According to r2SCAN meta-GGA, the Co-Cu-Ga compound Co4CuGa11 [P2/m, #10] has a μ0M of 0.080 T and a spin polarization at the Fermi level of -28 %.